Simulation summary

Crystal & Symmetry & Theory & Result \\
\hline
RbTlTcBr$_6$ & C2/c, no. 15 & r2SCAN+rVV10 & energy above hull 105 meV/atom; cohesive energy 3.04 eV/atom; density 4.48 g/cm³; formation energy with spin-orbit coupling -0.938 eV/atom \\
YTeF & P4/nmm, no. 129 & DFT (r2SCAN) & energy above hull 98 meV/atom; cohesive energy 5.26 eV/atom; density 5.64 g/cm³; formation energy with spin-orbit coupling -2.834 eV/atom \\
Rb$_2$Sn$_2$BiSb & P3m1, no. 156 & r2SCAN+rVV10 & energy above hull 1 meV/atom; cohesive energy 2.71 eV/atom; density 5.23 g/cm³; formation energy with spin-orbit coupling -0.383 eV/atom \\
LiNbTeO$_6$ & R3, no. 146 & DFT (r2SCAN) & energy above hull 0.0 meV/atom; cohesive energy 5.03 eV/atom; density 5.26 g/cm³; formation energy with spin-orbit coupling -1.989 eV/atom \\
K$_5$CuO$_2$S & P4/mmm, no. 123 & r2SCAN+rVV10 & energy above hull 4 meV/atom; cohesive energy 3.18 eV/atom; density 2.30 g/cm³ \\
CaMg$_2$SbAs & P3m1, no. 156 & r2SCAN+rVV10 & energy above hull 24 meV/atom; cohesive energy 3.33 eV/atom; density 3.71 g/cm³; formation energy with spin-orbit coupling -0.984 eV/atom \\
BaNiUS$_4$ & P$\bar{1}$, no. 2 & DFT (r2SCAN) & energy above hull 59 meV/atom; cohesive energy 5.03 eV/atom; density 5.70 g/cm³; formation energy with spin-orbit coupling -1.607 eV/atom \\
Rb$_2$NaGaCl$_6$ & P$\bar{3}$m1, no. 164 & r2SCAN+rVV10 & energy above hull 32 meV/atom; cohesive energy 3.31 eV/atom; density 2.91 g/cm³ \\
Cs$_2$Y$_2$ZrS$_6$ & C2/m, no. 12 & r2SCAN+rVV10 & energy above hull 0.0 meV/atom; cohesive energy 5.25 eV/atom; density 3.71 g/cm³ \\
Bi2Au5F21 & P-1 & DFT (r2SCAN) & energy above hull 0.0 meV/atom; cohesive energy 3.03 eV/atom; density 6.86 g/cm³; formation energy with spin-orbit coupling -1.571 eV/atom \\
CsInNpBr$_6$ & P312, no. 149 & r2SCAN+rVV10 & energy above hull 138 meV/atom; cohesive energy 3.44 eV/atom; density 4.19 g/cm³; formation energy with spin-orbit coupling -1.522 eV/atom \\
KEuAsO$_4$ & P2$_1$/m, no. 11 & DFT (r2SCAN) & energy above hull 96 meV/atom; cohesive energy 4.66 eV/atom; density 4.49 g/cm³ \\